We ran DFT-r2SCAN on Ti₄Al₃Si₅ (No. 38) and found that its net moment is 0.00 μB per formula unit.